{"compound": "BaOs₄Sb₁₂ skutterudite", "system": "Mössbauer signal from 189Os nuclei", "method": "r2SCAN", "osmium isomer shift δIS (rel. to Ir-189 source) [mm/s]": 0.82}
{"compound": "Cs2OsCl2F4", "space_group": "Fmmm", "system": "189Os Mössbauer spectrum", "method": "r2SCAN+rVV10", "osmium isomer shift δIS (rel. to Ir-189 source) [mm/s]": 1.13}
{"compound": "rhombohedral protactinium osmium silicide Pa₂Os₃Si", "space_group": "R3̄m", "system": "Mössbauer signal from 189Os nuclei", "method": "r2SCAN", "osmium isomer shift δIS (rel. to Ir-189 source) [mm/s]": -0.66}
{"compound": "cubic U-Os compound UOs₃", "space_group": "Pm3̄m", "system": "Mössbauer signal from 189Os nuclei", "method": "r2SCAN", "osmium isomer shift δIS (rel. to Ir-189 source) [mm/s]": -1.05}
{"compound": "PbOsF7", "space_group": "P-1", "system": "189Os Mössbauer spectrum", "method": "r2SCAN+rVV10", "osmium isomer shift δIS (rel. to Ir-189 source) [mm/s]": 0.22}
{"compound": "trigonal radium iron osmium oxide RaFeOsO₆", "space_group": "P312", "system": "Mössbauer signal from 189Os nuclei", "method": "r2SCAN", "osmium isomer shift δIS (rel. to Ir-189 source) [mm/s]": -1.80}
{"compound": "trigonal cobalt aluminum osmium oxide CoAlOsO₆", "space_group": "P3̄1c", "system": "Mössbauer signal from 189Os nuclei", "method": "r2SCAN", "osmium isomer shift δIS (rel. to Ir-189 source) [mm/s]": -1.49}
{"compound": "monoclinic sodium ruthenium osmium oxide Na₂RuOsO₆", "space_group": "P2₁/c", "system": "Mössbauer signal from 189Os nuclei", "method": "r2SCAN", "osmium isomer shift δIS (rel. to Ir-189 source) [mm/s]": -0.34}
{"compound": "hexagonal Ba₅Os₂O₉Br₂", "space_group": "P6₃/mmc", "system": "Mössbauer signal from 189Os nuclei", "method": "r2SCAN", "osmium isomer shift δIS (rel. to Ir-189 source) [mm/s]": -0.30}